| Formula | Symmetry | System | Method | Remark | Result |
|---|---|---|---|---|---|
| CaSn(PO4)2 | C2/c, #15 | - | r²SCAN | - | electronic dielectric constant 2.84; ε_ion 5.98; refr. index 1.68; birefringence magnitude 0.021; below-gap reflectance 0.065; electronic polarizability 13.7 Å³ per formula unit |
| Ag2Sc2TiS6 | P-31m, #162 | at a temperature of 300 K | r²SCAN | - | lattice thermal conductivity (kL) 1.1 W/m·K; isotopically pure κph 1.1 W/m·K; lattice contribution to the thermal conductivity with 100 nm grains 1.1 W/m·K; thermal diffusivity due to phonons 0.57 mm²/s; heat capacity at constant volume (Cv) 1.93 MJ/(m³ K); heat-capacity-weighted anharmonic linewidth (% of frequency) 7.8 |
| La4SiTe3 | I4/mmm, #139 | - | r2SCAN+rVV10 | - | imaginary part of the interband dielectric function at 0.5 eV 11; imaginary part of the interband dielectric function at 0.75 eV 4.6; imaginary part of the interband dielectric function at 1 eV 2.9; imaginary part of the interband dielectric function at 1.25 eV 4.8; imaginary part of the interband dielectric function at 1.5 eV 6.4; imaginary part of the interband dielectric function at 2 eV 6.9 |
| Li3NbO4 | I-42m | - | r²SCAN | - | electron self-trapping energy 0.95 eV; energy of the self-trapped electron level below the conduction band edge 2.07 eV; depth of the small electron polaron state localised on niobium 2.07 eV |
| SrCa3Po4 | Pm-3m, #221 | - | r²SCAN | - | CBM effective mass 0.36 m0 |
| a-SnZnGaZrOx (Sn:Zn:Ga:Zr = 45:21:20:14) | - | - | r2SCAN+rVV10 | a learned potential made the glass; this method failed its lab check; its conductivities tend to be low | thermal conductivity (Allen-Feldman, 600 K) 1.02 W/m·K |
| Tl2CrS3 | C2/c, #15 | - | r2SCAN+rVV10 | - | E_f -0.57 eV atom⁻¹ |
| zinc-blende GaAs | F-43m | C on As's site next to Mg on Ga's site | r²SCAN | - | binding energy for C_As[-1] + Mg_Ga[-1] → (C_As-Mg_Ga)[-2] (positive means attraction) -0.11 eV |
| MgIr2Ge | Fm-3m, #225 | - | r²SCAN | - | reflectance dip wavelength 480 nm; reflectance at the dip minimum 46 % |
| Zr21S8 | I4/m, #87 | - | r²SCAN | - | volume 19.9 A^3/atom |
| BaSrCuO3 | C2/m, #12 | at a temperature of 600 K | r²SCAN | - | a-axis phonon thermal conductivity κph 2.9 W/m·K; κ_lat (b axis) 3.2 W/m·K; c-axis lattice thermal conductivity 2.2 W/m·K |
| LiBa4Sb3O12 | Im-3m, #229 | - | r²SCAN | - | η of the EFG at Sb 0.00; magnitude of the Sb quadrupole coupling constant 399 MHz; highest NQR transition frequency for Sb 120 MHz |